Computed values

Task: estimate the r2SCAN+rVV10 result for P63/mmc Ti3Al(0001) on P63/mmc Ti3SiC2(0001).
Answer: work per unit area to separate the interface into two free surfaces 4.29 J/m^2, shortest nearest-neighbor distance across the interface 2.40 angstrom and Φ(Ti3Al) − Φ(Ti3SiC2) -0.48 eV

Task: estimate the r2SCAN+rVV10 result for a film of cubic LaP(100) on orthorhombic PtGeSe(010).
Answer: work per unit area to separate the interface into two free surfaces 0.864 J/m^2, shortest nearest-neighbor distance across the interface 3.01 angstrom and interfacial dipole energy -1.19 eV

Q: What does r2SCAN+rVV10 give for a film of 1T-PdTe2(0001) on L10 MnPt(110)?
A: The work per unit area to separate the interface into two free surfaces is 2.00 J/m^2, the shortest nearest-neighbor distance across the interface is 2.65 angstrom and the Φ(PdTe2) − Φ(MnPt) is 0.31 eV.

Task: estimate the r2SCAN+rVV10 result for a film of tetragonal FePt(001) on tetragonal CaHI(001) (remark: this method failed a lab check: work of separation).
Answer: work per unit area to separate the interface into two free surfaces 0.602 J/m^2

Task: estimate the r2SCAN+rVV10 result for Fm-3m SrF2(111) on P63/mmc CaIn2P2(0001), fit 3.
Answer: work per unit area to separate the interface into two free surfaces 0.442 J/m^2, shortest nearest-neighbor distance across the interface 2.23 angstrom and interfacial dipole energy -1.28 eV

Q: What does r2SCAN+rVV10 give for Pnma ZrGe(001) on P4/nmm LaOF(101) (remark: this method failed a lab check: work of separation)?
A: The work per unit area to separate the interface into two free surfaces is 1.65 J/m^2.

Task: estimate the r2SCAN+rVV10 result for a film of orthorhombic Nb2C(100) on CsCl-type SmRh(100).
Answer: work per unit area to separate the interface into two free surfaces 4.79 J/m^2, shortest nearest-neighbor distance across the interface 2.09 angstrom and Φ(Nb2C) − Φ(SmRh) -0.62 eV

Q: What does r2SCAN+rVV10 give for a film of hexagonal Hf5Al3N(10-11) on cubic YH2(111)?
A: The work per unit area to separate the interface into two free surfaces is 1.77 J/m^2, the shortest nearest-neighbor distance across the interface is 2.01 angstrom and the Φ(Hf5Al3N) − Φ(YH2) is 0.56 eV.

Task: estimate the r2SCAN+rVV10 result for a film of cubic Ca(100) on tetragonal Cu2ZnGeSe4(001) (remark: this method failed a lab check: work of separation).
Answer: work per unit area to separate the interface into two free surfaces 3.48 J/m^2

Task: estimate the r2SCAN+rVV10 result for P-4m2 Ga2AsP(112) [zincblende (110)] on Cmc21 Bi2SiO5(110).
Answer: work per unit area to separate the interface into two free surfaces 1.24 J/m^2, shortest nearest-neighbor distance across the interface 1.89 angstrom and interfacial dipole energy 1.82 eV

Task: estimate the r2SCAN+rVV10 result for a film of bcc Mo(110) on L12 NbIr3(110).
Answer: work per unit area to separate the interface into two free surfaces 5.71 J/m^2, shortest nearest-neighbor distance across the interface 2.51 angstrom and Φ(Mo) − Φ(NbIr3) 0.0462 eV

Task: estimate the r2SCAN+rVV10 result for P63/mmc RhTe(10-10) on Pbca PdS2(001) (remark: this method failed a lab check: work of separation).
Answer: work per unit area to separate the interface into two free surfaces 0.38 J/m^2

Task: estimate the r2SCAN+rVV10 result for a film of pyrite-type PdAs2(110) on cubic HfO2(110) (remark: this method failed a lab check: work of separation).
Answer: work per unit area to separate the interface into two free surfaces 0.88 J/m^2

Q: What does r2SCAN+rVV10 give for a film of tetragonal WSi2(001) on SnSe(010) (Cmcm) (remark: this method failed a lab check: work of separation)?
A: The work per unit area to separate the interface into two free surfaces is 1.00 J/m^2.

Q: What does r2SCAN+rVV10 give for Au(111)/tetragonal zirconia-type HfO2(101) (remark: this method failed a lab check: a work of adhesion's change between two substrates)?
A: The reversible work per unit area to separate the interface into two free surfaces is 0.700 J/m^2, the adhesion energy Wad (capped at twice the metal's surface energy) is 0.704 J/m^2 and the wetting angle is 115 °.

Task: estimate the r2SCAN+rVV10 result for a film of orthorhombic Ca2Ge(100) on orthorhombic Si2N2O(010).
Answer: work per unit area to separate the interface into two free surfaces 2.56 J/m^2, shortest nearest-neighbor distance across the interface 2.32 angstrom and interfacial dipole energy -1.35 eV